Computed values

potassium hexafluorophosphate in R-3, #148; r²SCAN; unit cell volume (hexagonal axes, Z = 3): 310.9 Å³; volume per atom: 12.95 Å³
PrMgPd₂ intermetallic in P4/mmm, #123; r²SCAN; cell volume (Z = 1): 79.64 Å³
GdRhSi3 in I4mm; r²SCAN; unit cell volume (10 atoms): 170.0 Å³
magnesium titanium nitride Mg₄TiN₄ in P-1, #2; r2SCANh; cell volume: 212.2 Å³; number of atoms in the cell: 18